C₂₀H₁₀F₆ (space group C2/c) by r²SCAN + spin-orbit coupling => valence-band spin splitting 0.00 meV, VB spin-splitting coefficient α 0.00 eV Å, conduction-band spin splitting Δ_c 0.00 meV, conduction-band spin-splitting coefficient α 0.00 eV Å
BaGaTaO5 (space group C2/c) by r²SCAN + spin-orbit coupling => valence-band spin splitting 0.00 meV, VB spin-splitting coefficient α 0.00 eV Å, conduction-band spin splitting Δ_c 0.00 meV, conduction-band spin-splitting coefficient α 0.00 eV Å
CuAsSe2 (space group Pnma) by r²SCAN + spin-orbit coupling => valence-band spin splitting 0.00 meV, VB spin-splitting coefficient α 0.00 eV Å, conduction-band spin splitting Δ_c 0.00 meV, conduction-band spin-splitting coefficient α 0.00 eV Å
LiHgInF₆ (space group P4₂nm) by r²SCAN + spin-orbit coupling => valence-band spin splitting 0.00 meV, conduction-band spin splitting Δ_c 0.00 meV
C2H7N3S (space group P21/c) by r²SCAN + spin-orbit coupling => valence-band spin splitting 0.00 meV, VB spin-splitting coefficient α 0.00 eV Å, conduction-band spin splitting Δ_c 0.00 meV, conduction-band spin-splitting coefficient α 0.00 eV Å
CsAgCu₂Br₄ (space group I222) by r²SCAN + spin-orbit coupling => valence-band spin splitting 2 meV, conduction-band spin splitting Δ_c 0.00 meV
Li₂RaSe₂ (space group I4/mmm) by r²SCAN + spin-orbit coupling => valence-band spin splitting 0.00 meV, VB spin-splitting coefficient α 0.00 eV Å, conduction-band spin splitting Δ_c 0.00 meV, conduction-band spin-splitting coefficient α 0.00 eV Å
Cd₂Sn₂As₃P (space group C2) by r²SCAN + spin-orbit coupling => valence-band spin splitting 6 meV, VB spin-splitting coefficient α 1.1 eV Å, conduction-band spin splitting Δ_c 3 meV, conduction-band spin-splitting coefficient α 1.0 eV Å
CaYAgTe₂Se (space group Cmcm) by r²SCAN + spin-orbit coupling => valence-band spin splitting 0.00 meV, VB spin-splitting coefficient α 0.00 eV Å, conduction-band spin splitting Δ_c 0.00 meV, conduction-band spin-splitting coefficient α 0.00 eV Å
SrTiSi₃O₉ (space group P-6c2) by r²SCAN + spin-orbit coupling => valence-band spin splitting 7 meV, conduction-band spin splitting Δ_c 0.00 meV
Hg₃Ta₂(SO₄)F₁₀ (space group Fdd2) by r²SCAN + spin-orbit coupling => valence-band spin splitting 0.00 meV, conduction-band spin splitting Δ_c 0.00 meV, conduction-band spin-splitting coefficient α 0.10 eV Å
KCaSiO₃(OH) (space group P2₁) by r²SCAN + spin-orbit coupling => valence-band spin splitting 0.00 meV, conduction-band spin splitting Δ_c 0.00 meV
C24H20AlCl4P (space group I-4) by r²SCAN + spin-orbit coupling => valence-band spin splitting 3 meV, conduction-band spin splitting Δ_c 0.00 meV
RbCeS₂Cl (space group P2₁/m) by r²SCAN + spin-orbit coupling => valence-band spin splitting 0.00 meV, VB spin-splitting coefficient α 0.00 eV Å, conduction-band spin splitting Δ_c 0.00 meV, conduction-band spin-splitting coefficient α 0.00 eV Å
LiLaCe2N4 (space group Cmcm) by r²SCAN + spin-orbit coupling => valence-band spin splitting 0.00 meV, VB spin-splitting coefficient α 0.00 eV Å, conduction-band spin splitting Δ_c 0.00 meV, conduction-band spin-splitting coefficient α 0.00 eV Å
RbTeF₅ (space group Pnma) by r²SCAN + spin-orbit coupling => valence-band spin splitting 0.00 meV, VB spin-splitting coefficient α 0.00 eV Å, conduction-band spin splitting Δ_c 0.00 meV, conduction-band spin-splitting coefficient α 0.00 eV Å
C₁₀H₉N₃ (space group P-1) by r²SCAN + spin-orbit coupling => valence-band spin splitting 0.00 meV, VB spin-splitting coefficient α 0.00 eV Å, conduction-band spin splitting Δ_c 0.00 meV, conduction-band spin-splitting coefficient α 0.00 eV Å
MgIn₂TiO₆ (space group R3) by r²SCAN + spin-orbit coupling => valence-band spin splitting 5 meV, conduction-band spin splitting Δ_c 0.00 meV
LaSc3(BO3)4 (space group C2/c) by r²SCAN + spin-orbit coupling => valence-band spin splitting 0.00 meV, VB spin-splitting coefficient α 0.00 eV Å, conduction-band spin splitting Δ_c 0.00 meV, conduction-band spin-splitting coefficient α 0.00 eV Å
C₁₉H₁₅OP (space group P-1) by r²SCAN + spin-orbit coupling => valence-band spin splitting 0.00 meV, VB spin-splitting coefficient α 0.00 eV Å, conduction-band spin splitting Δ_c 0.00 meV, conduction-band spin-splitting coefficient α 0.00 eV Å
RaLuAgS3 (space group C2/m) by r²SCAN + spin-orbit coupling => valence-band spin splitting 0.00 meV, VB spin-splitting coefficient α 0.00 eV Å, conduction-band spin splitting Δ_c 0.00 meV, conduction-band spin-splitting coefficient α 0.00 eV Å
Sr(AsF6)2 (space group Pm-3m) by r²SCAN + spin-orbit coupling => valence-band spin splitting 0.00 meV, VB spin-splitting coefficient α 0.00 eV Å, conduction-band spin splitting Δ_c 0.00 meV, conduction-band spin-splitting coefficient α 0.00 eV Å
Rb₂MgH₂F₂ (space group I4/mmm) by r²SCAN + spin-orbit coupling => valence-band spin splitting 0.00 meV, VB spin-splitting coefficient α 0.00 eV Å, conduction-band spin splitting Δ_c 0.00 meV, conduction-band spin-splitting coefficient α 0.00 eV Å
LaNbO3(TeO3) (space group P-1) by r²SCAN + spin-orbit coupling => valence-band spin splitting 0.00 meV, VB spin-splitting coefficient α 0.00 eV Å, conduction-band spin splitting Δ_c 0.00 meV, conduction-band spin-splitting coefficient α 0.00 eV Å